First-principles data

Calculations on K3Pa3PuSe8 [R-3m] with r2SCAN+rVV10 yield an energy above hull of 53 meV/atom, a cohesive energy of 4.88 eV/atom, a states at Fermi level of 0.52 per eV per atom, an unenhanced Sommerfeld coefficient of 18.4 mJ/(mol K²), a density of 6.00 g/cm³ and a formation energy with spin-orbit coupling of -1.624 eV/atom.
With DFT (r2SCAN), we obtain for the silver manganese tin selenide AgMnSnSe4 [Imma] an energy above hull of 10 meV/atom, a cohesive energy of 3.27 eV/atom, a states at Fermi level of 0.32 per eV per atom, an unenhanced Sommerfeld coefficient of 5.25 mJ/(mol K²), a density of 5.83 g/cm³ and a formation energy with spin-orbit coupling of -0.489 eV/atom.